With DFT (PBEsol), we obtain for Ru₄Fe₂NiAl₇ intermetallic (C2/m) a mean bond length between the Fe site and its 8 nearest neighbours of 2.539 Å.